Pd₉Fe₂Hf (P4/mmm, no. 123) by mTASK → net moment 9.30 μB/formula unit
LuMgNiIn4 (P4/mmm) by r2SCAN meta-GGA → net moment 0.00 μB/formula unit
V₂LaB₆ (Immm, no. 71) by r2SCAN meta-GGA → net moment 0.00 μB/formula unit
V₃Fe₅O₁₂ (R3, no. 146) by r2SCAN+U → net moment 9.0 μB/formula unit